Simulation summary

Within r2SCAN meta-GGA, IrMgSi2 in Cmcm, no. 63 is found to have a Fermi-level density of states g(EF) in the presence of SOC of 0.27 per eV per atom and a cohesive energy with SOC of 4.90 eV per atom.
the NbCa2N3(110) surface in C2/c, no. 15 (thickness t = 10.8 Å) was studied in r2SCAN meta-GGA, where its surface electron affinity χ equals 1.09 eV.
Ag2BaSi2 in I4/mmm, no. 139 was studied in HSE06 hybrid DFT, where its lowest ω_opt(Γ) (< 0 if imaginary) equals 72.53 1/cm.
Sn2AuCa8 in C2/m, no. 12 was studied in r2SCAN meta-GGA, where its ρλ along the worst axis equals 66.6 ×10⁻¹⁶ Ω m² and its degree of spin polarization of the current equals 35 %.
Within r2SCAN+rVV10, BiZr2Sc in Cmcm, no. 63 is found to have a net magnetization of 0.00 μB/atom.
NbAg3Se4 in P-43m, no. 215 was studied in DD-PBE0, where its computed direct gap Eg,dir equals 2.931 eV.
Pt2NbS5Se in P3m1, no. 156 was studied in GFN1-xTB (tight binding) (remark: doubtful: it relaxed to a cell whose proportions differ from the given one's by over 8%; without LO-TO splitting), where its maximum zone-center phonon frequency (no LO-TO splitting) equals 314 1/cm.
Within r2SCAN meta-GGA, AlPd2La in P63/mmc, no. 194 is found to have a width of the hyperbolic region of 0.00 eV and a mean interband ε″ (800–2500 nm) of 30.
Rh6CrMo in P4/mmm, no. 123 was studied in r2SCAN meta-GGA, where its nearest-neighbour Rh–Rh distance equals 2.68 angstrom, its nearest-neighbour bond length d(Cr–Rh) equals 2.69 angstrom and its nearest-neighbour bond length d(Mo–Rh) equals 2.69 angstrom.
Ce4TiO4Te4 in C2/m was studied in r2SCAN meta-GGA, where its net magnetization equals 0.31 μB/atom.
Within vdW-DF-cx, GaZnFe4N2 in P-6m2, no. 187 is found to have a density of states within about 0.2 eV of the Fermi energy of 1.030 states/eV per atom, a spin polarisation of the electronic states near the Fermi level of -50.69 % and a largest local magnetic moment (spin contribution) of 1.467 μ_B.
Within HSE06 hybrid DFT, sodium at an interstitial site in alpha-quartz silica is found to have a metastable trap level Et − Ev (+1/0) of 7.39 eV and a metastable trap depth Ec − Et (+1/0) of 0.39 eV.
Within r2SCAN meta-GGA, ZnDy2S4 in Pnma, no. 62 is found to have a ΔEf of -1.98 eV per atom.
Within r2SCAN+U, Mn2BiCaO6 in Pmn21, no. 31 is found to have a ⟨V_Bader⟩(Ca) of 11.3 Å³, a ⟨V_Bader⟩(Bi) of 15.9 Å³, a ⟨V_Bader⟩(Mn) of 7.0 Å³ and a ⟨V_Bader⟩(O) of 11.7 Å³.
Within HSEsol, SnCd31Se24S8 in P1, no. 1 is found to have a ΔEf of -0.71 eV per atom.
the PtFeLiO4(101) surface in Imma, no. 74 was studied in r2SCAN meta-GGA (remark: may be polar), where its surface energy γ equals 1.32 J/m².
Within r2SCAN+U, WBi3O7 in C2, no. 5 is found to have a valence-band separation Ev1 − Ev2 within the VBM spin channel of 0.11 eV.
BaHfBi2 in R-3m was studied in r2SCAN+rVV10, where its ε2^inter(3 eV) equals 9.8 and its ε2^inter(5 eV) equals 9.4.
RuPt4Ni3 in I4/mmm was studied in HSE06 hybrid DFT, where its computed electronic band gap equals 0.00 eV.
PbCu4SiS4Se2 in Cm, no. 8 was studied in GGA-PBEsol, where its density of states within about 0.4 eV of the Fermi energy equals 0.329 states/eV per atom.
Within r2SCAN meta-GGA, K3Mg2ZnF9 in P-3m1 is found to have a Bader partial charge averaged over K sites of 0.89 e, a Bader partial charge averaged over Mg sites of 1.79 e, a Bader partial charge averaged over Zn sites of 1.52 e and a Bader partial charge averaged over F sites of -0.86 e.
N migration by the interstitial mechanism in Mo in Im-3m (bcc) was studied in r2SCAN meta-GGA, where its ΔEm for 3D migration equals 0.74 eV.
A (110) film of Zr2NbAg (about 7 Å thick, with Cd for the outermost Ag) was studied in r2SCAN meta-GGA, where its density of states within about 0.2 eV of the Fermi energy equals 1.166 states/eV per atom.
Within r2SCAN meta-GGA, glassy Zn0.53Sn0.38Ga0.09O1.425 (remark: a learned potential made the glass) is found to have an ε(0) of 15.435.